- CrNi2Rh in P4/mmm: r2SCAN meta-GGA nearest-neighbour Cr–Rh distance 2.55 angstrom, Ni–Ni nearest-neighbor distance 2.55 angstrom
- Cu4Se5S in Pmmn: r2SCAN meta-GGA nearest-neighbour Cu–S distance 2.23 angstrom, Se–Se nearest-neighbor distance 2.36 angstrom, nearest-neighbour Cu–Se distance 2.37 angstrom
- La2Zn4Al3Ge in P-4m2: r2SCAN meta-GGA nearest-neighbour Zn–Al distance 2.50 angstrom, nearest-neighbour Zn–Ge distance 2.60 angstrom, nearest-neighbour La–Zn distance 3.30 angstrom
- CrTiTaO6 in P42nm: r2SCAN+U nearest-neighbour Ti–O distance 1.94 angstrom, nearest-neighbour Ta–O distance 1.97 angstrom, nearest-neighbour Cr–O distance 1.98 angstrom
- Fr2RbCmF6 in Fm-3m: r2SCAN meta-GGA shortest Cm–F bond length 2.27 angstrom, nearest-neighbour Rb–F distance 2.67 angstrom, nearest-neighbour Fr–F distance 3.50 angstrom
- ZrNbNi in P21/m: r2SCAN meta-GGA nearest-neighbour Nb–Ni distance 2.61 angstrom, nearest-neighbour Zr–Ni distance 2.71 angstrom
- Cs3Pr2SmTe6 in C2/m: r2SCAN+rVV10 nearest-neighbour Sm–Te distance 3.16 angstrom, nearest-neighbour Pr–Te distance 3.21 angstrom, nearest-neighbour Cs–Te distance 3.78 angstrom
- LaIrPtAl2 in P4/nmm: r2SCAN meta-GGA nearest-neighbour Ir–Al distance 2.48 angstrom, nearest-neighbour Pt–Al distance 2.54 angstrom, nearest-neighbour La–Ir distance 3.25 angstrom
- Hf6Co5Ni in Immm: r2SCAN meta-GGA nearest-neighbour Hf–Co distance 2.73 angstrom, nearest-neighbour Hf–Ni distance 2.74 angstrom
- NpNb2O8 in C2/m: r2SCAN meta-GGA nearest-neighbour Np–O distance 1.79 angstrom, nearest-neighbour Nb–O distance 1.84 angstrom
- La3ZnAl3 in C2/m: r2SCAN meta-GGA nearest-neighbour Zn–Al distance 2.62 angstrom, Al–Al nearest-neighbor distance 2.64 angstrom, nearest-neighbour La–Al distance 3.23 angstrom
- YSbF8 in P21/m: r2SCAN meta-GGA nearest-neighbour Sb–F distance 1.85 angstrom, nearest-neighbour Y–F distance 2.19 angstrom
- Y4CoRh3 in P4/mmm: r2SCAN meta-GGA nearest-neighbour Y–Co distance 2.94 angstrom, nearest-neighbour Y–Rh distance 2.95 angstrom
- Ag12Zn3Ga in P4/mmm: r2SCAN meta-GGA Ag–Ag nearest-neighbor distance 2.85 angstrom, nearest-neighbour Ag–Zn distance 2.85 angstrom, nearest-neighbour Ag–Ga distance 2.86 angstrom
- LaRhAuSi2 in I-4m2: r2SCAN meta-GGA Si–Si nearest-neighbor distance 2.43 angstrom, nearest-neighbour Au–Si distance 2.51 angstrom, nearest-neighbour Rh–Si distance 2.51 angstrom, nearest-neighbour La–Si distance 3.26 angstrom
- CuMg30ZnO32 in P4/mmm: r2SCAN+U nearest-neighbour Cu–O distance 2.01 angstrom, nearest-neighbour Mg–O distance 2.05 angstrom, nearest-neighbour Zn–O distance 2.11 angstrom
- Rb2PtH4 in P42/mnm: r2SCAN meta-GGA nearest-neighbour Pt–H distance 1.65 angstrom, nearest-neighbour Rb–H distance 2.97 angstrom
- C16H26Cl4N2O8Pt in P-1: r2SCAN+rVV10 nearest-neighbour H–O distance 0.97 angstrom, nearest-neighbour N–H distance 1.04 angstrom, nearest-neighbour H–C distance 1.08 angstrom, nearest-neighbour C–O distance 1.25 angstrom, nearest-neighbour H–Cl distance 2.29 angstrom, nearest-neighbour Pt–Cl distance 2.30 angstrom
- MnSe2 in Cmce: r2SCAN+rVV10 nearest-neighbour Mn–Se distance 2.48 angstrom
- Rb2ZnU3S8 in R3m: r2SCAN+rVV10 nearest-neighbour Zn–S distance 2.31 angstrom, nearest-neighbour U–S distance 2.63 angstrom, nearest-neighbour Rb–S distance 3.18 angstrom
- CuInS2 in R3m: r2SCAN meta-GGA nearest-neighbour Cu–S distance 2.28 angstrom, nearest-neighbour In–S distance 2.55 angstrom
- Na3Ag5Br8 in R-3m: r2SCAN+rVV10 nearest-neighbour Ag–Br distance 2.87 angstrom, nearest-neighbour Na–Br distance 2.92 angstrom
- YSc2Se4 in P2/m: r2SCAN meta-GGA nearest-neighbour Sc–Se distance 2.68 angstrom, nearest-neighbour Y–Se distance 2.81 angstrom
- Zr4SnC2Te in P-6m2: r2SCAN meta-GGA nearest-neighbour Zr–C distance 2.34 angstrom, nearest-neighbour Zr–Te distance 2.95 angstrom, nearest-neighbour Zr–Sn distance 3.12 angstrom